Computed values

compound & symmetry & case & functional & remark & result & expt. \\
\hline
YPtCuIn & F-43m & - & DFT-r2SCAN & - & absorptive part of the interband relative permittivity at 0.5 eV 49; absorptive part of the interband relative permittivity at 0.75 eV 33; absorptive part of the interband relative permittivity at 1 eV 47; absorptive part of the interband relative permittivity at 1.25 eV 29; absorptive part of the interband relative permittivity at 1.5 eV 18; absorptive part of the interband relative permittivity at 2 eV 8.2 & - \\
PbS₃Sr₂ & P3̄m1, no. 164 & - & DFT-PBEsol & doubtful & lattice thermal conductivity (κxx + κyy + κzz)/3 at 300 K 2.147 W/m·K; lattice thermal conductivity parallel to c (300 K) 1.808 W/m·K; mean κ_lat of the monoisotopic crystal at T = 300 K 2.153 W/m·K & - \\
BaS₃Sn & Pnma, no. 62 & Ho_{Ba}, optimal growth conditions for forming the defect & r²SCAN+rVV10 with HSE06 band edges & further charges may be stable & formation energy ΔEf with the Fermi level at the center of the bandgap 0.28 eV & - \\
InTi3Se6 & R-3 & - & r²SCAN+rVV10 & - & shear modulus 18.8 GPa; tensile modulus 45.7 GPa; Poisson's ratio σ 0.22; theoretical density 4.77 g cm⁻³; B 20.7 GPa; universal anisotropy factor AU 3.5 & - \\
Br₆PbTiTl & P1, no. 1 & - & r²SCAN+U+rVV10 & - & hole effective mass mh* at 8° to the [11̄1] axis 3.0 m0; hole effective mass mh* at 21° to the [101̄] axis 4.9 m0; hole effective mass mh* at 16° to the [111] axis 13 m0 & - \\
F₆TlZn & R3̄, no. 148 & - & DFT-HSE06 & - & calculated band gap in one spin channel 5.23 eV & - \\
rhombohedral GeTe(112̄0) deposited on RbNdS₂(101̄4) & - & - & r²SCAN+rVV10 & - & ideal work of separation 0.409 J m⁻²; smallest cross-interface atomic separation 2.53 Å; interface dipole barrier 1.20 eV & - \\
delafossite CuAlO2 & R-3m & (11-20) surface, ending in CuAlO2 over CuAlO2, from the bulk band edges & DFT-r2SCAN & - & E_vac − E_VBM 4.65 eV & - \\
LiNbO₂ (lithium niobite) & P6₃/mmc, no. 194 & - & RPA@r²SCAN & - & enthalpy of formation -2.57 eV/atom & - \\
CNbTi₂ & C2/m, no. 12 & - & DFT-r2SCAN & - & electric field gradient (EFG) Vzz at titanium nuclei -0.99 ×10²¹ V/m²; asymmetry parameter of the electric field gradient at Ti 0.64; magnitude of e²qQ/h at the Ti site 5.89 MHz; Ti NQR frequency ν_NQR (highest line) 1.21 MHz; electric field gradient (EFG) Vzz at niobium nuclei 5.56 ×10²¹ V/m²; asymmetry parameter of the electric field gradient at Nb 0.73 & - \\
orthorhombic dimanganese boride & - & - & DFT-r2SCAN & may be too low, without LO-TO splitting & maximum phonon frequency 634 cm⁻¹ & - \\
NiPt₄Sc₅ & P4/mmm, no. 123 & - & DFT-r2SCAN & metallic, and in good metals electrons carry most of the heat & Pugh's ratio B/G 3.13; speed of sound (longitudinal) 4.47 km s⁻¹; shear-wave speed cs 2.12 km s⁻¹; average elastic wave velocity vm 2.38 km s⁻¹; TD 274 K; κph,min 0.72 W/m·K & - \\
15R-zinc monosulfide & - & - & DFT-r2SCAN & - & mean linear CTE at 300 K 7.2 ×10⁻⁶ K⁻¹; average linear CTE (300–1000 K) 8.0 ×10⁻⁶ K⁻¹; fully quasi-harmonic thermal expansion coefficient at 300 K 7.4 ×10⁻⁶ K⁻¹; Gruneisen constant at 300 K 0.87; thermal pressure coefficient at 300 K 1.7 MPa/K; zero-point volume expansion 0.53 % of volume & ZnS (phase not stated): linear thermal expansion coefficient = 7 10⁻⁶/K; ZnS (zincblende, F-43m): Grüneisen parameter = -0.14 (low-temperature limit, from thermal expansion) \\
CuIr₅Sc₆ & Immm, no. 71 & - & DFT-r2SCAN & - & reflectance at 450 nm 32 %; reflectance at 550 nm 50 %; reflectance at 633 nm 60 %; reflectance at 650 nm 62 % & - \\
La₂SiZn₅ & Cmcm, no. 63 & - & DFT-r2SCAN & - & unscreened Drude plasma energy 2.82 eV; lowest principal unscreened plasma frequency 2.28 eV; lowest plasmon excitation energy 13.10 eV; localised surface plasmon Q factor (−ε1/ε2) for 633 nm light 0.01; αs (opaque sample) 43 %; visible light transmittance of a 10 nm film 21 % & - \\
ZnTe (zinc telluride) & - & shear strain of +1.5% between the [110] and [001] directions & DFT-r2SCAN & - & lowest ω_opt(Γ) (< 0 if imaginary) 174.6 cm⁻¹; ⟨ε∞⟩ 7.853; long-wavelength refractive index n∞ averaged over polarisation directions 2.802 & unstrained ZnTe (F-43m): electronic permittivity = 7.3 (optical dielectric constant); unstrained ZnTe (cubic, point group -43m, F-43m): refractive index = 3.06 (single crystal, at 589 nm) \\
K3Tm(PO4)2 & P21/m & - & DFT-r2SCAN & - & vibrational frequency with the highest IR intensity 1012 cm⁻¹; maximum IR mode intensity 1853 km/mol; sum of IR intensities 8070 km/mol; wavenumber of the highest-lying longitudinal polar phonon 1136 cm⁻¹ & - \\
CuInPd₂ & P4/mmm, no. 123 & - & r²SCAN-L & - & average DOS within approximately ±0.2 eV of the Fermi level 0.222 states/eV per atom; Fermi velocity averaged over the Fermi surface 6.375 10⁵ m/s & - \\
GaNb₂Sb₃ & P4̄m2, no. 115 & - & DFT-r2SCAN & - & magnitude of e²qQ/h at the Ga site 39.7 MHz; Ga NQR frequency ν_NQR (highest line) 19.9 MHz & - \\
cubic scandium sesquioxide & Ia3̄, no. 206 & temperature: 900, bands: hse06, carriers: electrons, doping: 19 & strained cells' levels (r²SCAN, without spin-orbit coupling) & - & electron deformation potential 0.7 eV & - \\
Ba₂BiLuO₆ & Fm3̄m, no. 225 & - & DFT-r2SCAN & - & calculated smallest same-k valence-to-conduction gap with SOC 2.39 eV & - \\
monoclinic sodium metathioantimonite & C2/c, no. 15 & holes & r²SCAN + SOC & - & thermopower S with 1e+18 carriers/cm³ at 600 K 486 uV/K; thermopower S with 1e+19 carriers/cm³ at 600 K 292 uV/K; thermopower S with 1e+20 carriers/cm³ at 600 K 126 uV/K; thermopower S with 1e+21 carriers/cm³ at 600 K 65 uV/K & - \\
Cs4PbSn3Cl12 & Im-3m & 119Sn Mössbauer spectrum & r²SCAN+rVV10 & - & isomeric shift of Sn referred to CaSnO₃ or SnO₂ 4.21 mm/s; nuclear quadrupole splitting of Sn -0.01 mm/s; electric field gradient (EFG) Vzz at tin nuclei 0.094 ×10²¹ V/m²; asymmetry parameter of the electric field gradient at Sn 0.00 & - \\
RaNbO3 & P63/mmc & - & r²SCAN+rVV10 & - & theoretical density 7.64 g cm⁻³ & - \\
beta-gallium monosulfide & P6₃/mmc, no. 194 & - & the RPA on parting layers (on PBEsol's orbitals, with r²SCAN+rVV10's spacing and relaxation) & - & ACFDT-RPA exfoliation energy E_exf 13.5 meV/Å^2 & - \\
C₉H₁₃N₃O₅ & P2₁, no. 4 & - & r²SCAN+rVV10 & - & volume per atom 8.1 Å³/atom & - \\
CaLa₂Sr & P4mm, no. 99 & - & DFT-r2SCAN & - & ρλ product along the least favorable axis 42.7 ×10⁻¹⁶ Ω m² & - \\
B₂ClLaO₄ & P1̄, no. 2 & - & DFT-r2SCAN & - & maximum phonon frequency 1566 cm⁻¹; maximum longitudinal phonon frequency at the Gamma point 1558 cm⁻¹; centroid of the phonon DOS 527 cm⁻¹; θD (from mean phonon frequency) 1011 K; maximum phonon gap width Δω_max 101 cm⁻¹; zero-point vibrational energy 98.0 meV atom⁻¹ & - \\
Tm(OH)2Cl & Pnma & - & Boltzmann equation in r²SCAN+D4 & - & proportion of κL due to wave-like phonon tunnelling at 300 K (Boltzmann equation, r2SCAN) 7.00 %; direction-averaged lattice contribution to the thermal conductivity at 300 K from Boltzmann transport theory at the r2SCAN level 5.22 W/m·K; mean phonon Γ/ω (r2SCAN+vdW, 300 K) 5.3 %; lattice contribution to the thermal conductivity along the least conducting axis at 300 K, calculated by solving the BTE with the r²SCAN functional 2.23 W/m·K; κL,max/κL,min (r2SCAN+vdW, 300 K) 3.9 & - \\
stannite CdCu₂SiTe₄(001) surface & I4̄2m, no. 121 & - & r²SCAN+rVV10 & - & γ_surf 0.45 J m⁻² & - \\
ScPtIn2 & Cmcm & - & DFT-r2SCAN & - & elastic tensor component C11 139 GPa; elastic tensor component C12 82.8 GPa; elastic tensor component C13 109 GPa; elastic tensor component C22 167 GPa; elastic tensor component C23 85.5 GPa; elastic tensor component C33 121 GPa & - \\
Ca₂GeRu₄Si₃Sr₂ & I4mm, no. 107 & - & optB88-vdW & doubtful: it includes the strain energy of another functional's geometry & energy of mixing ΔE_mix (reference states: SrCaRu₂Ge₂ and SrCaRu₂Si₂, both in space group P4mm) -3.174 meV atom⁻¹ & - \\